crystal	symmetry	functional	result
monoclinic chlorate of potash	P21/m, monoclinic	r2SCAN+rVV10	unit cell volume (Z = 2) 162.8 Å³
MoAu3P2 (molybdenum gold phosphide)	Pccm, orthorhombic	r2SCAN+rVV10	cell volume V 433.0 Å³; number of formula units Z 4
O4 Si1 Sn1	Cmmm, orthorhombic	PBEsol	cell volume 119.4 Å³; number of atoms in the cell 12
In1 S1 Se1 Ti1	R3m, rhombohedral	PBEsol	unit cell volume (hexagonal axes, Z = 3) 246.9 Å³
BaInNb2N5	P21	r2SCAN	cell volume (18 atoms) 317.2 Å³
Li3Cu2Al5S10 (lithium copper aluminum sulfide)	Pna21, orthorhombic	r2SCAN	volume of the conventional unit cell 1535 Å³; number of formula units Z 4
In4Te3 (tetraindium tritelluride)	Pnnm, orthorhombic	vdW-DF2	unit-cell volume 1084 Å³; number of formula units Z 4
Ge1 N4 Si1 Zn2	Pc, monoclinic	PBE	unit cell volume 178.0 Å³; number of atoms in the cell 16; volume per atom 11.12 Å³
TiSe2 (titanium diselenide)	Pca21, orthorhombic	r2SCAN	volume of the conventional unit cell (12 atoms) 245.8 Å³; volume per atom 20.48 Å³
F6 K1 Li1 Si1	P312, trigonal	r2SCANh	unit cell volume 121.0 Å³; number of formula units Z 1
Fe-Co compound Fe13Co3	Pm-3m, cubic	r2SCAN	conventional cell volume 183.4 Å³; number of formula units Z 1
Hg3ZnTe4	Pm	Stillinger-Weber (force field)	unit cell volume (8 atoms) 258.1 Å³
C1 Ge3	P-4m2, tetragonal	vdW-DF	cell volume V (4 atoms) 76.00 Å³
GaCuS2 (gallium copper sulfide)	R-3m, rhombohedral	PBEsol	cell volume (hexagonal axes) 230.0 Å³; number of atoms in the cell 12; volume per atom 19.17 Å³
CsNbBr3 (cesium niobium bromide)	P-6m2, hexagonal	r2SCAN+rVV10	conventional cell volume 312.6 Å³; number of formula units Z 2
Ac-Zn-Hg compound Ac2ZnHg	Fm-3m, cubic	r2SCAN	cell volume 502.7 Å³; number of formula units Z 4